Calculated properties

* monoclinic MnNb2S6 in C2/m: r2SCAN+rVV10 average phonon frequency ⟨ω⟩ 250 1/cm, Debye temperature θD from the average phonon frequency 480 K, largest phonon DOS gap 0 1/cm, zero-point vibrational energy 46.6 meV per atom, specific heat capacity at constant volume cV (T = 298 K) 0.453 kJ/(kg K)
* rhombohedral Sr6YSc(BO3)6 in R-3: r2SCAN meta-GGA strontium phonon band centre 134 1/cm, yttrium phonon band centre 184 1/cm, scandium phonon band centre 305 1/cm, boron phonon band centre 901 1/cm, oxygen phonon band centre 463 1/cm
* orthorhombic Ca2VO3 in Immm: r2SCAN+U calcium phonon band centre 259 1/cm, vanadium phonon band centre 220 1/cm, oxygen phonon band centre 383 1/cm
* cubic Rb3BiO3 in P2_13: r2SCAN meta-GGA rubidium phonon band centre 84 1/cm, bismuth phonon band centre 106 1/cm, oxygen phonon band centre 312 1/cm
* tetragonal LaCoSi3 in I4mm: r2SCAN meta-GGA lanthanum phonon band centre 125 1/cm, cobalt phonon band centre 227 1/cm, silicon phonon band centre 264 1/cm
* half-Heusler ThNiSn: r2SCAN meta-GGA thorium phonon band centre 103 1/cm, nickel phonon band centre 133 1/cm, tin phonon band centre 129 1/cm
* 6H hexagonal perovskite Ba3Cr2MoO9: r2SCAN+U barium phonon band centre 110 1/cm, chromium phonon band centre 309 1/cm, molybdenum phonon band centre 277 1/cm, oxygen phonon band centre 417 1/cm
* monoclinic SiP2O7: r2SCAN meta-GGA silicon phonon band centre 503 1/cm, phosphorus phonon band centre 674 1/cm, oxygen phonon band centre 578 1/cm
* trigonal BiSb2Te3 in P-3m1: r2SCAN+rVV10 bismuth phonon band centre 68 1/cm, antimony phonon band centre 94 1/cm, tellurium phonon band centre 90 1/cm
* monoclinic Fe(AsF3)2(AsF6)2 in P2_1/c: r2SCAN+U+rVV10 iron phonon band centre 210 1/cm, arsenic phonon band centre 281 1/cm, fluorine phonon band centre 337 1/cm
* monoclinic CH2HgN5 in P2_1/c: r2SCAN+rVV10 mercury phonon band centre 80 1/cm, carbon phonon band centre 971 1/cm, nitrogen phonon band centre 695 1/cm, hydrogen phonon band centre 1720 1/cm
* AuF4 in Fdd2: r2SCAN meta-GGA gold phonon band centre 158 1/cm, fluorine phonon band centre 300 1/cm
* trigonal CsV(SO4)2 in P-3: r2SCAN+U cesium phonon band centre 59 1/cm, vanadium phonon band centre 294 1/cm, sulfur phonon band centre 682 1/cm, oxygen phonon band centre 511 1/cm
* orthorhombic AgSbS in Pnma: r2SCAN+rVV10 average phonon frequency ⟨ω⟩ 142 1/cm, Debye temperature θD from the average phonon frequency 272 K, largest phonon DOS gap 69 1/cm, zero-point vibrational energy 26.3 meV per atom, specific heat capacity at constant volume cV (T = 298 K) 0.271 kJ/(kg K)
* hexagonal Zr6AlTe2 in P-62m: r2SCAN meta-GGA zirconium phonon band centre 142 1/cm, aluminum phonon band centre 307 1/cm, tellurium phonon band centre 131 1/cm
* triclinic ZnIn2SeS3 in P1: r2SCAN+rVV10 zinc phonon band centre 145 1/cm, indium phonon band centre 127 1/cm, selenium phonon band centre 152 1/cm, sulfur phonon band centre 252 1/cm